First-principles data

compound & symmetry & method & result \\
\hline
NbRuTe & No. 166 & r²SCAN+rVV10 & cell volume (hexagonal axes, Z = 6) 412.2 Å³ \\
BaIr$_{2}$BAs & No. 107 & PET-OMAD-S (machine-learned potential) & cell volume 189.8 Å³; number of atoms in the cell 10 \\
Fe$_{3}$Sn & No. 223 & GGA-PBEsol & cell volume 107.1 Å³; number of formula units Z 2 \\
Ti$_{3}$MoRu$_{2}$ & No. 123 & r²SCAN+rVV10 & cell volume 88.71 Å³; number of atoms in the cell 6 \\
LiSrLaHf$_{3}$O$_{9}$ & No. 156 & GGA-PBE & cell volume (Z = 1) 213.5 Å³ \\
SiGe$_{7}$ & No. 115 & GFN1-xTB (tight binding) & cell volume (8 atoms) 192.3 Å³ \\
Li$_{3}$FeSiO$_{5}$ & No. 33 & r²SCAN+U & cell volume (40 atoms) 411.2 Å³ \\
B$_{4}$AlP$_{3}$As$_{2}$ & No. 160 & r²SCAN & cell volume (hexagonal axes) 423.9 Å³; number of atoms in the cell 30 \\